First-principles data

- TaW2 in P-3m1, #164: r2SCAN Ta-5d N(EF) per eV per Ta atom 0.37, W-5d N(EF) per eV per W atom 0.28
- ScNi6B4 in I-42m, #121: r2SCAN Sc-3d N(EF) per eV per Sc atom 0.19, Ni-3d N(EF) per eV per Ni atom 0.50, B-2p N(EF) per eV per B atom 0.28
- Hf7N8 in P-1, #2: r2SCAN Hf-5d N(EF) per eV per Hf atom 0.34, N-2p N(EF) per eV per N atom 0.075
- Sc3N2S in P63/mmc, #194: r2SCAN Sc-3d N(EF) per eV per Sc atom 0.39, N-2p N(EF) per eV per N atom 0.024, S-3p N(EF) per eV per S atom 0.029
- Pd5Cu in C2/m: r2SCAN Pd-4d N(EF) per eV per Pd atom 1.22, Cu-3d N(EF) per eV per Cu atom 0.37
- TaNb6Sb in Amm2, #38: r2SCAN Ta-5d N(EF) per eV per Ta atom 0.82, Nb-4d N(EF) per eV per Nb atom 0.65, Sb-5s N(EF) per eV per Sb atom 0.044, Sb-5p N(EF) per eV per Sb atom 0.16
- MgZn2-type YbCd2: r2SCAN Yb-5d N(EF) per eV per Yb atom 0.65, Yb-4f N(EF) per eV per Yb atom 0.92, Cd-4d N(EF) per eV per Cd atom 0.007
- simple hexagonal Sn: r2SCAN Sn-5s N(EF) per eV per Sn atom 0.080, Sn-5p N(EF) per eV per Sn atom 0.38
- MgNiRhGe in F-43m, #216: r2SCAN Ni-3d N(EF) per eV per Ni atom 1.02, Rh-4d N(EF) per eV per Rh atom 1.02, Ge-4s N(EF) per eV per Ge atom 0.064, Ge-4p N(EF) per eV per Ge atom 0.55
- Ca5Au6 in Immm, #71: r2SCAN Ca-3d N(EF) per eV per Ca atom 0.52, Au-5d N(EF) per eV per Au atom 0.032
- CaMgAl in Pmmn: r2SCAN Ca-3d N(EF) per eV per Ca atom 0.33, Al-3p N(EF) per eV per Al atom 0.73
- Ag4Au3In in C2/m, #12: r2SCAN Ag-4d N(EF) per eV per Ag atom 0.038, Au-5d N(EF) per eV per Au atom 0.087, In-5s N(EF) per eV per In atom 0.16, In-5p N(EF) per eV per In atom 0.34
- Nb6CoSn2 in P-62m, #189: r2SCAN Nb-4d N(EF) per eV per Nb atom 0.60, Co-3d N(EF) per eV per Co atom 0.43, Sn-5s N(EF) per eV per Sn atom 0.008, Sn-5p N(EF) per eV per Sn atom 0.054
- Ti2MoRu in P4/mmm, #123: r2SCAN Ti-3d N(EF) per eV per Ti atom 0.73, Mo-4d N(EF) per eV per Mo atom 0.99, Ru-4d N(EF) per eV per Ru atom 0.45
- Mn3Pd4Zn in I4/mmm, #139: r2SCAN Mn-3d N(EF) per eV per Mn atom 0.078, Pd-4d N(EF) per eV per Pd atom 0.040, Zn-3d N(EF) per eV per Zn atom 0.002
- Ba2Pd4AuGa3 in P-4m2, #115: r2SCAN Ba-5d N(EF) per eV per Ba atom 0.43, Pd-4d N(EF) per eV per Pd atom 0.20, Au-5d N(EF) per eV per Au atom 0.083, Ga-4s N(EF) per eV per Ga atom 0.066, Ga-4p N(EF) per eV per Ga atom 0.65
- LiCuUTe3 in P21/m: r2SCAN+rVV10 Cu-3d N(EF) per eV per Cu atom 0.035, U-6d N(EF) per eV per U atom 0.085, U-5f N(EF) per eV per U atom 0.98, Te-5s N(EF) per eV per Te atom 0.004, Te-5p N(EF) per eV per Te atom 0.082
- Y6P3TeS2 in C2/m, #12: r2SCAN Y-4d N(EF) per eV per Y atom 0.55, P-3p N(EF) per eV per P atom 0.067, Te-5s N(EF) per eV per Te atom 0.003, Te-5p N(EF) per eV per Te atom 0.090, S-3p N(EF) per eV per S atom 0.071
- La2Mn2C3 in C2/m: r2SCAN La-5d N(EF) per eV per La atom 0.50, La-4f N(EF) per eV per La atom 0.080, Mn-3d N(EF) per eV per Mn atom 0.68, C-2p N(EF) per eV per C atom 0.17
- SrMgIr in Pnma, #62: r2SCAN Sr-4d N(EF) per eV per Sr atom 0.32, Ir-5d N(EF) per eV per Ir atom 0.46
- Sc5Ru4Au in P4/mmm, #123: r2SCAN Sc-3d N(EF) per eV per Sc atom 0.40, Ru-4d N(EF) per eV per Ru atom 0.33, Au-5d N(EF) per eV per Au atom 0.033
- SrRhSi2 in R-3m, #166: r2SCAN Sr-4d N(EF) per eV per Sr atom 0.48, Rh-4d N(EF) per eV per Rh atom 0.72, Si-3p N(EF) per eV per Si atom 0.50
- Y2ScIrGa3Ge2 in Amm2, #38: r2SCAN Y-4d N(EF) per eV per Y atom 0.39, Sc-3d N(EF) per eV per Sc atom 0.52, Ir-5d N(EF) per eV per Ir atom 0.16, Ga-4s N(EF) per eV per Ga atom 0.012, Ga-4p N(EF) per eV per Ga atom 0.12, Ge-4s N(EF) per eV per Ge atom 0.013
- Bi2CuIrO8 in Cmmm: r2SCAN+U Bi-6s N(EF) per eV per Bi atom 0.11, Bi-6p N(EF) per eV per Bi atom 0.017, Cu-3d N(EF) per eV per Cu atom 0.15, Ir-5d N(EF) per eV per Ir atom 0.52, O-2p N(EF) per eV per O atom 0.13